First-principles data

Calculations on Pd2HgTe (space group P-6m2) with r2SCAN+rVV10 yield a unit cell volume (Z = 1) of 81.76 Å³.
Calculations on BeSiAsP (space group Cc, monoclinic) with r2SCAN yield a unit cell volume (16 atoms) of 284.3 Å³ and a volume per atom of 17.77 Å³.
With SevenNet-0 (machine-learned potential), we obtain for Ru2Co3Zn5 (space group P-6m2) a unit cell volume (Z = 1) of 133.8 Å³ and a volume per atom of 13.38 Å³.
Calculations on V<sub>3</sub>Si<sub>2</sub> (space group P4/mbm, tetragonal) with r2SCAN yield a unit cell volume (Z = 2) of 129.9 Å³ and a volume per atom of 12.99 Å³.
With PET-OMat-S (machine-learned potential), we obtain for RuRh (space group P2/m, monoclinic) a unit cell volume of 83.42 Å³ and a number of formula units Z of 3.
Calculations on AlAsO<sub>4</sub> (space group I-4, tetragonal) with PBEsol yield a unit cell volume (12 atoms) of 198.5 Å³.
Calculations on Tl3ScF6 (space group R-3) with r2SCAN yield a unit cell volume (hexagonal axes, 30 atoms) of 567.3 Å³.
Calculations on Sr<sub>4</sub>CuAuBi<sub>2</sub> (space group P4/mmm, tetragonal) with PBEsol+D3(BJ) yield a unit cell volume (8 atoms) of 228.1 Å³.
Calculations on orthorhombic PtSi with r2SCAN yield a unit cell volume of 120.8 Å³ and a number of formula units Z of 4.
With PBE, we obtain for BaSnO<sub>2</sub>Te (space group P4/mmm, tetragonal) a unit cell volume (5 atoms) of 114.7 Å³.
Calculations on Mn2Te3O9 (space group P63/m) with PBE+U yield a unit cell volume (Z = 2) of 475.2 Å³ and a volume per atom of 16.97 Å³.
Calculations on Zr2Cu (space group I4/mmm) with r2SCAN yield a unit cell volume of 115.9 Å³, a number of atoms in the cell of 6 and a volume per atom of 19.32 Å³.
With rev-vdW-DF2, we obtain for CaSnO<sub>2</sub> (space group P4mm, tetragonal) a unit cell volume of 70.07 Å³ and a number of atoms in the cell of 4.
With PET-OMAD-S (machine-learned potential), we obtain for Cd<sub>8</sub>SSe<sub>7</sub> (space group P3m1, trigonal) a unit cell volume of 443.4 Å³ and a number of formula units Z of 1.
With r2SCAN+rVV10, we obtain for CN3SO2F3 (space group P21/c) a unit cell volume (40 atoms) of 539.2 Å³.
Calculations on Sr2HfRuO6 (space group I4/m) with PBE+rVV10L yield a unit cell volume of 260.1 Å³ and a number of atoms in the cell of 20.